cubic perovskite CsCdF3 (space group Pm-3m)
functional: DFT (r2SCAN)
bulk over shear modulus: 2.29
longitudinal sound speed: 4.29 km/s
transverse sound speed: 2.26 km/s
mean sound speed: 2.52 km/s
Debye temperature: 287 K
minimum lattice thermal conductivity: 0.72 W/(m K)
expt.: longitudinal speed of sound 4.226 km/s (perovskite (cubic), 298 K, Hill average from single-crystal constants, ultrasonic pulse), Debye temperature 284.2 K (perovskite (cubic), 298 K, from elastic constants, from room-temperature elastic constants, Hill average)

Y2CF (space group P2/m)
functional: DFT (r2SCAN)
remark: metallic, and in good metals electrons carry most of the heat
bulk over shear modulus: 1.73
longitudinal sound speed: 5.93 km/s
transverse sound speed: 3.39 km/s
mean sound speed: 3.77 km/s
Debye temperature: 427 K
minimum lattice thermal conductivity: 1.0 W/(m K)

Sc3CuC4 (space group Immm)
functional: DFT (r2SCAN)
remark: metallic, and in good metals electrons carry most of the heat
bulk over shear modulus: 1.59
longitudinal sound speed: 8.21 km/s
transverse sound speed: 4.80 km/s
mean sound speed: 5.33 km/s
Debye temperature: 703 K
minimum lattice thermal conductivity: 2.0 W/(m K)

Ca2Rh4Ga3Sn (space group P-4m2)
functional: DFT (r2SCAN)
remark: metallic, and in good metals electrons carry most of the heat
bulk over shear modulus: 4.30
longitudinal sound speed: 4.48 km/s
transverse sound speed: 1.89 km/s
mean sound speed: 2.13 km/s
Debye temperature: 239 K
minimum lattice thermal conductivity: 0.65 W/(m K)

TiRh4Zn3 (space group I4/mmm)
functional: DFT (r2SCAN)
remark: metallic, and in good metals electrons carry most of the heat
bulk over shear modulus: 2.48
longitudinal sound speed: 5.58 km/s
transverse sound speed: 2.86 km/s
mean sound speed: 3.20 km/s
Debye temperature: 400 K
minimum lattice thermal conductivity: 1.1 W/(m K)

Y2PtAuAl4 (space group Amm2)
functional: DFT (r2SCAN)
remark: metallic, and in good metals electrons carry most of the heat
bulk over shear modulus: 1.60
longitudinal sound speed: 5.12 km/s
transverse sound speed: 2.99 km/s
mean sound speed: 3.32 km/s
Debye temperature: 369 K
minimum lattice thermal conductivity: 0.86 W/(m K)

BaMgCu2 (space group P63/mmc)
functional: DFT (r2SCAN)
remark: metallic, and in good metals electrons carry most of the heat
bulk over shear modulus: 2.80
longitudinal sound speed: 3.45 km/s
transverse sound speed: 1.70 km/s
mean sound speed: 1.91 km/s
Debye temperature: 195 K
minimum lattice thermal conductivity: 0.45 W/(m K)

IOF3 (space group P212121)
functional: r2SCAN+rVV10
bulk over shear modulus: 1.29
longitudinal sound speed: 2.88 km/s
transverse sound speed: 1.78 km/s
mean sound speed: 1.96 km/s
Debye temperature: 237 K
minimum lattice thermal conductivity: 0.59 W/(m K)

YCuSnS3 (space group P21/m)
functional: DFT (r2SCAN)
bulk over shear modulus: 1.91
longitudinal sound speed: 4.01 km/s
transverse sound speed: 2.23 km/s
mean sound speed: 2.48 km/s
Debye temperature: 263 K
minimum lattice thermal conductivity: 0.60 W/(m K)

Na3RuH7 (space group P42/mnm)
functional: DFT (r2SCAN)
bulk over shear modulus: 1.61
longitudinal sound speed: 4.74 km/s
transverse sound speed: 2.77 km/s
mean sound speed: 3.07 km/s
Debye temperature: 415 K
minimum lattice thermal conductivity: 1.2 W/(m K)

RhIr4 (space group R-3m)
functional: DFT (r2SCAN)
remark: metallic, and in good metals electrons carry most of the heat
bulk over shear modulus: 1.61
longitudinal sound speed: 5.66 km/s
transverse sound speed: 3.30 km/s
mean sound speed: 3.66 km/s
Debye temperature: 451 K
minimum lattice thermal conductivity: 1.2 W/(m K)

LaRh2Ge (space group Cmcm)
functional: DFT (r2SCAN)
remark: metallic, and in good metals electrons carry most of the heat
bulk over shear modulus: 3.21
longitudinal sound speed: 4.62 km/s
transverse sound speed: 2.17 km/s
mean sound speed: 2.44 km/s
Debye temperature: 269 K
minimum lattice thermal conductivity: 0.69 W/(m K)

CuBr2·4H2O (space group P21/c)
functional: r2SCAN+rVV10
bulk over shear modulus: 2.20
longitudinal sound speed: 3.50 km/s
transverse sound speed: 1.86 km/s
mean sound speed: 2.08 km/s
Debye temperature: 277 K
minimum lattice thermal conductivity: 0.81 W/(m K)

ZrAu3Al2 (space group P63/mmc)
functional: DFT (r2SCAN)
remark: metallic, and in good metals electrons carry most of the heat
bulk over shear modulus: 3.41
longitudinal sound speed: 4.12 km/s
transverse sound speed: 1.89 km/s
mean sound speed: 2.13 km/s
Debye temperature: 244 K
minimum lattice thermal conductivity: 0.65 W/(m K)

La3Ge3Cl2 (space group C2/m)
functional: r2SCAN+rVV10
remark: metallic, and in good metals electrons carry most of the heat
bulk over shear modulus: 1.75
longitudinal sound speed: 4.44 km/s
transverse sound speed: 2.53 km/s
mean sound speed: 2.81 km/s
Debye temperature: 283 K
minimum lattice thermal conductivity: 0.60 W/(m K)

YNiRu2Ga4 (space group R-3m)
functional: DFT (r2SCAN)
remark: metallic, and in good metals electrons carry most of the heat
bulk over shear modulus: 2.32
longitudinal sound speed: 4.99 km/s
transverse sound speed: 2.61 km/s
mean sound speed: 2.92 km/s
Debye temperature: 346 K
minimum lattice thermal conductivity: 0.90 W/(m K)

Ba3MgIr2O9 (space group P-3m1)
functional: DFT (r2SCAN)
remark: metallic, and in good metals electrons carry most of the heat
bulk over shear modulus: 1.81
longitudinal sound speed: 5.66 km/s
transverse sound speed: 3.20 km/s
mean sound speed: 3.55 km/s
Debye temperature: 448 K
minimum lattice thermal conductivity: 1.2 W/(m K)

Ba2GaAsTe5 (space group Pnma)
functional: r2SCAN+rVV10
bulk over shear modulus: 1.73
longitudinal sound speed: 2.87 km/s
transverse sound speed: 1.64 km/s
mean sound speed: 1.82 km/s
Debye temperature: 166 K
minimum lattice thermal conductivity: 0.32 W/(m K)

Ca2ScPt7Ge3 (space group I-4m2)
functional: DFT (r2SCAN)
remark: metallic, and in good metals electrons carry most of the heat
bulk over shear modulus: 3.09
longitudinal sound speed: 4.09 km/s
transverse sound speed: 1.95 km/s
mean sound speed: 2.19 km/s
Debye temperature: 248 K
minimum lattice thermal conductivity: 0.64 W/(m K)

C12H8Ag2N4 (space group C2/c)
functional: r2SCAN+rVV10
bulk over shear modulus: 3.03
longitudinal sound speed: 4.51 km/s
transverse sound speed: 2.16 km/s
mean sound speed: 2.43 km/s
Debye temperature: 335 K
minimum lattice thermal conductivity: 1.1 W/(m K)

Ti6GeN (space group R-3m)
functional: DFT (r2SCAN)
remark: metallic, and in good metals electrons carry most of the heat
bulk over shear modulus: 2.10
longitudinal sound speed: 6.89 km/s
transverse sound speed: 3.72 km/s
mean sound speed: 4.15 km/s
Debye temperature: 498 K
minimum lattice thermal conductivity: 1.3 W/(m K)

FeAlO3 (space group R-3)
functional: r2SCAN+U
bulk over shear modulus: 1.98
longitudinal sound speed: 9.18 km/s
transverse sound speed: 5.05 km/s
mean sound speed: 5.62 km/s
Debye temperature: 794 K
minimum lattice thermal conductivity: 2.4 W/(m K)

Bi2NiPtO6 (space group R3)
functional: r2SCAN+U
bulk over shear modulus: 2.52
longitudinal sound speed: 4.37 km/s
transverse sound speed: 2.22 km/s
mean sound speed: 2.49 km/s
Debye temperature: 319 K
minimum lattice thermal conductivity: 0.91 W/(m K)

Ni5Ir (space group C2/m)
functional: DFT (r2SCAN)
remark: metallic, and in good metals electrons carry most of the heat
bulk over shear modulus: 2.24
longitudinal sound speed: 5.63 km/s
transverse sound speed: 2.98 km/s
mean sound speed: 3.33 km/s
Debye temperature: 442 K
minimum lattice thermal conductivity: 1.3 W/(m K)

MgMnCr2Se6 (space group R3)
functional: DFT (r2SCAN)
remark: metallic, and in good metals electrons carry most of the heat
bulk over shear modulus: 1.90
longitudinal sound speed: 4.86 km/s
transverse sound speed: 2.71 km/s
mean sound speed: 3.01 km/s
Debye temperature: 327 K
minimum lattice thermal conductivity: 0.76 W/(m K)

Ca3CuIn3Ge2 (space group P-62m)
functional: DFT (r2SCAN)
remark: metallic, and in good metals electrons carry most of the heat
bulk over shear modulus: 1.39
longitudinal sound speed: 4.52 km/s
transverse sound speed: 2.74 km/s
mean sound speed: 3.03 km/s
Debye temperature: 318 K
minimum lattice thermal conductivity: 0.69 W/(m K)

GaSn2Bi (space group R3m)
functional: r2SCAN+rVV10
remark: metallic, and in good metals electrons carry most of the heat
bulk over shear modulus: 3.27
longitudinal sound speed: 3.07 km/s
transverse sound speed: 1.43 km/s
mean sound speed: 1.61 km/s
Debye temperature: 159 K
minimum lattice thermal conductivity: 0.36 W/(m K)

La2Pt3Ge (space group Pmm2)
functional: DFT (r2SCAN)
remark: metallic, and in good metals electrons carry most of the heat
bulk over shear modulus: 5.80
longitudinal sound speed: 3.40 km/s
transverse sound speed: 1.27 km/s
mean sound speed: 1.45 km/s
Debye temperature: 152 K
minimum lattice thermal conductivity: 0.41 W/(m K)

Ca3SeO6 (space group P21/c)
functional: DFT (r2SCAN)
bulk over shear modulus: 1.86
longitudinal sound speed: 7.52 km/s
transverse sound speed: 4.21 km/s
mean sound speed: 4.69 km/s
Debye temperature: 608 K
minimum lattice thermal conductivity: 1.7 W/(m K)

Y5Fe (space group C2/m)
functional: DFT (r2SCAN)
remark: metallic, and in good metals electrons carry most of the heat
bulk over shear modulus: 1.61
longitudinal sound speed: 4.10 km/s
transverse sound speed: 2.39 km/s
mean sound speed: 2.65 km/s
Debye temperature: 256 K
minimum lattice thermal conductivity: 0.52 W/(m K)

Ca2ZnMoO6 (space group P21/c)
functional: DFT (r2SCAN)
bulk over shear modulus: 2.29
longitudinal sound speed: 7.12 km/s
transverse sound speed: 3.74 km/s
mean sound speed: 4.18 km/s
Debye temperature: 550 K
minimum lattice thermal conductivity: 1.6 W/(m K)

MoGeAs (space group C2/m)
functional: DFT (r2SCAN)
remark: metallic, and in good metals electrons carry most of the heat
bulk over shear modulus: 1.48
longitudinal sound speed: 5.99 km/s
transverse sound speed: 3.57 km/s
mean sound speed: 3.95 km/s
Debye temperature: 459 K
minimum lattice thermal conductivity: 1.1 W/(m K)